With HSE, we obtain for O8Sr2Tc3 in Cmmm a cell volume (26 atoms) of 311.5 Å³ and a volume per atom of 11.98 Å³.
With mBEEF, we obtain for Sr2Cr3As2O2 in I-4m2 a conventional cell volume (18 atoms) of 309.7 Å³.
With HSE, we obtain for Mo6Ta in Fmmm a volume of the unit cell of 440.9 Å³ and a number of formula units Z of 4.
Calculations on Ge4Sc2Zr3 in P41212 with r²SCAN yield a volume of the conventional unit cell (36 atoms) of 709.2 Å³ and a volume per atom of 19.70 Å³.